Calculations on a tetragonal CdSnP<sub>2</sub> (100)/cubic CaS (100) junction with r2SCAN+rVV10 with HSE06 band edges yield a VBO (CdSnP<sub>2</sub> relative to CaS) of 0.07 eV and a CBO (CdSnP<sub>2</sub> relative to CaS) of -2.12 eV.

Calculations on the (101) tetragonal tungstic oxide surface [P4/nmm] with DFT-r2SCAN yield a surface formation energy of 0.46 J/m².

With r2SCAN+rVV10 with HSE06 band edges, we obtain for a cubic GaP (110)/tetragonal AlInP<sub>2</sub> (100) [zincblende (110)] junction, lattice match 3 (remark: this method missed its lab check) a VBO (GaP relative to AlInP<sub>2</sub>) of 0.18 eV and a CBO (GaP relative to AlInP<sub>2</sub>) of 0.20 eV.

With DFT-r2SCAN, we obtain for Li<sub>i</sub> diffusion in aluminium arsenide (AlAs) (charge state +1) a migration energy for three-dimensional diffusion of 0.69 eV.

Calculations on amorphous Sb28Ge11Se31Te30 with r2SCAN+rVV10 (remark: a learned potential made the glass) yield a ρ of 5.304 g cm⁻³, a Young's modulus of 18.565 GPa, an average CN of 2.567, an average distance between bonded atoms of 2.675 angstrom and an E<sub>form</sub> of -0.094 eV per atom.

With r2SCAN+rVV10, we obtain for AlGeTe<sub>3</sub> [R-3] (remark: without LO-TO splitting) a top zone-centre optical mode of 295 cm-1.

Calculations on AlCoLa<sub>2</sub>O<sub>6</sub> [R-3] (at 300 kelvin) with r2SCAN+U yield a frequency ω at which the normalized cumulative κ<sub>L</sub> of 100 nm grains reaches 50% of 134 cm-1 and a frequency ω at which the normalized cumulative κ<sub>L</sub> of 100 nm grains reaches 90% of 380 cm-1.

With r2SCAN+D3(BJ)-ATM, we obtain for SnTi<sub>2</sub>Ca<sub>2</sub>O<sub>8</sub> [C2/m] (-1.5% strain applied along the [001] axis) (remark: doubtful) a m<sub>h</sub>* (harmonic average over directions) of 2.473 m₀.

Calculations on ZrTaS4 [P2/m] with r2SCAN+rVV10 yield a L* value of 67, an a* of -5, a colour coordinate b* of 2 and a C* of 6.

Calculations on RhScBa<sub>3</sub>O<sub>6</sub> [R-3c] with DFT-r2SCAN yield a Ba-site V<sub>zz</sub> of 12.2 ×10²¹ V/m², an EFG asymmetry parameter η at the Ba site of 0.11, a magnitude of e²qQ/h at the Ba site of 69.5 MHz, a highest nuclear quadrupole resonance frequency of barium of 34.8 MHz, a Sc-site V<sub>zz</sub> of -5.49 ×10²¹ V/m² and an EFG asymmetry parameter η at the Sc site of 0.00.

Calculations on electrons in BaCaMgTe3 [Cmcm] with r2SCAN+SOC yield a thermoelectric power at 300 K and a carrier density of 1e+18 cm⁻³ of -395 uV/K, a thermoelectric power at 300 K and a carrier density of 1e+19 cm⁻³ of -205 uV/K and a thermoelectric power at 300 K and a carrier density of 1e+20 cm⁻³ of -65 uV/K.

Calculations on ZnCdNa<sub>2</sub>Br<sub>4</sub> [I-42m] with DFT-r2SCAN yield a mass density of 3.22 g cm⁻³, a formation energy with respect to competing phases of 261 meV atom⁻¹ and a cohesive energy of the solid of 2.29 eV per atom.

Calculations on n-type conduction in MgCaBaAs<sub>2</sub> [Cmc2<sub>1</sub>] with r2SCAN+SOC (remark: The undoped crystal's own electrons and holes change the coefficient by 10 μV/K or more up to 10¹⁸ per cm³ at 900 K, and the second set's often at heavier doping and lower temperature too. Those values hang on the gap, and on giving electrons and holes the same relaxation time. r2SCAN usually makes a gap too narrow. HSE06 gives these bands a gap of 1.19 eV) yield a thermoelectric power at 300 K and a carrier density of 1e+18 cm⁻³ of -396 uV/K, a thermoelectric power at 300 K and a carrier density of 1e+19 cm⁻³ of -206 uV/K, a thermoelectric power at 300 K and a carrier density of 1e+20 cm⁻³ of -67 uV/K and a thermoelectric power at 300 K and a carrier density of 1e+21 cm⁻³ of -32 uV/K.

With DFT-HSE06, we obtain for Re<sub>2</sub>TiV<sub>9</sub> [Cmmm] an average volume per atom of 13.5 Å³ per atom.

Calculations on C<sub>30</sub>H<sub>26</sub>F<sub>8</sub>N<sub>4</sub>O<sub>2</sub> [P-1] with r2SCAN+rVV10 shifted to the HSE06 gap yield a refractive index for 589 nm light polarised at an angle of 26° to the a-axis of 1.58, an index of refraction at 40° to the b-axis for a wavelength of 589 nm of 1.82 and an index of refraction at 50° to the b-axis for a wavelength of 589 nm of 2.06.

Calculations on VTi<sub>2</sub>O<sub>5</sub> [C2/c] with r2SCAN+U yield a maximum local magnetic moment of 2.02 μB, a volume magnetization μ<sub>0M</sub> of 0.00 T and an energetic preference for ferromagnetism over the lowest-lying alternative ordering of -4 meV per magnetic atom.

Calculations on BiCa<sub>2</sub>K<sub>2</sub>As [P4mm] with r2SCAN+D3(BJ)-ATM (remark: doubtful: it includes the strain energy of another functional's geometry) yield a heat of formation of -0.95 eV per atom.

Calculations on H<sub>i</sub> in Sr<sub>4</sub>Se<sub>3</sub>S [P4/mmm] with DD-RSH-CAM yield a (+1/−1) level relative to the valence band maximum of 2.45 eV and a (+1/−1) level's depth below the conduction band minimum of 1.35 eV.

With r2SCAN with HSE06 band edges, we obtain for Ag<sub>Zn</sub> in ZnAgAsO<sub>4</sub> [I-4] (remark: further charges may be stable) a zero-phonon line for electron capture in charge state 0 of 1.42 eV, a d<sub>FC</sub> (electron capture, initial charge state 0) of 0.74 eV, an average phonon energy for electron capture in charge state 0 of 52 meV, a classical ΔE<sub>b</sub> for nonradiative electron capture at charge 0 of 0.16 eV, a vertical emission energy for radiative electron capture by the 0 state of 0.69 eV and an emission bandwidth at 300 K for electron capture by a center of charge 0 of 0.53 eV.

Calculations on a film of 3C-Ag (111) on tetragonal SrMoO<sub>4</sub> (112) with r2SCAN+rVV10 (remark: this method failed a lab check: work of separation) yield an interfacial work of separation of 0.571 J/m².

With DFT-r2SCAN, we obtain for the (100) surface of CsCl-type RuSi [Pm-3m] a work function φ of 4.67 eV.

With DFT-PBEsol, we obtain for Sn<sub>6</sub>PdCuBa<sub>2</sub> [Amm2] a density of electronic states g(E) within roughly 0.4 eV on either side of the Fermi level of 0.340 states/eV per atom, a Voigt–Reuss–Hill shear modulus of 28.96 GPa, a Young's modulus (Voigt–Reuss–Hill average) of 74.76 GPa, a maximum phonon frequency at Γ (simulation cell) of 183.1 cm-1, a mixing enthalpy with respect to I4mm BaPdSn<sub>3</sub> and I4mm BaCuSn<sub>3</sub> of -2.534 meV atom⁻¹ and a ν (Hill average) of 0.291.

With DFT-r2SCAN, we obtain for Cd2SnSiP4 [I-42m] (on the lattice of Cd2SnSiAs4) a wavenumber of the lowest-lying optical phonon at the Brillouin zone centre (negative if imaginary) of 65.31 cm-1.

Calculations on a film of orthorhombic Pd<sub>7</sub>Se<sub>4</sub> (100) on tetragonal Cu<sub>2</sub>CdSnS<sub>4</sub> (103) with r2SCAN+rVV10 (remark: this method failed a lab check: work of separation) yield an interfacial work of separation of 1.43 J/m².

With DFT-HSE06, we obtain for Ni<sub>3</sub>OF<sub>5</sub> [Amm2] a size of the largest magnetic moment inside any nickel atomic sphere of 1.82 μB and a size of the largest magnetic moment inside any oxygen atomic sphere of 0.81 μB.

With DFT (LDA), we obtain for Ca3ZnO [Pm-3m] (+1% biaxial strain in the (110) plane) an average volume per atom of 20.9 Å³ per atom.

Calculations on R-3m Sb(01-15) on Pnma CaSnO3(010) with r2SCAN+rVV10 yield a minimum distance across the interface d<sub>min</sub> of 2.10 angstrom and an interface dipole (ID) of -0.391 eV.

Calculations on F-43m CdS(110) on I-42d CuAlTe2(110), fit 4 with r2SCAN+rVV10 yield an interfacial work of separation of 0.37 J/m², a closest atomic contact across the interface of 2.27 angstrom and an interfacial dipole step Δ<sub>dip</sub> of 0.10 eV.

Calculations on the (010) AlNiY<sub>2</sub>O<sub>6</sub> surface [P2<sub>1</sub>/c] (O termination above O and Y, from the bulk band edges) with DFT-HSE06 yield a surface electron affinity χ of 4.85 eV.

With r2SCAN+rVV10 shifted to the HSE06 gap, we obtain for AlCaRbTe<sub>3</sub> [Cmcm] a theoretical absorption onset relative to the band gap of 0.55 eV, an energy at which direct absorption first reaches 10 per micrometre of 3.82 eV, a direct optical absorption coefficient α at λ = 589 nm of 0.42 per μm and a η<sub>max</sub> of an ideal 0.5 μm thick solar cell (direct transitions only) of 12.2 %.

With DFT-r2SCAN, we obtain for HoMn2Si2 [I4/mmm, No. 139] a Mn-site V<sub>zz</sub> of 0.82 ×10²¹ V/m², an EFG asymmetry parameter η at the Mn site of 0.00, a magnitude of e²qQ/h at the Mn site of 6.53 MHz, a highest nuclear quadrupole resonance frequency of manganese of 1.96 MHz, a Si-site V<sub>zz</sub> of 1.75 ×10²¹ V/m² and an EFG asymmetry parameter η at the Si site of 0.00.

With DFT (LDA), we obtain for Zn<sub>3</sub>Cd<sub>3</sub>S<sub>2</sub>Te<sub>4</sub> [Pm] (remark: doubtful: it includes the strain energy of another functional's geometry) a heat of formation of -0.42 eV per atom.